Computed values

Zr3HfN4 (P-6m2, no. 187) by DFT-PBEsol => volume of the unit cell (8 atoms) 93.54 Å³, volume per atom 11.69 Å³
Zn2SnSiO6 (R3) by MACE-MPA-0 (machine-learned potential) => cell volume (hexagonal axes) 319.2 Å³, number of atoms in the cell 30, volume per atom 10.64 Å³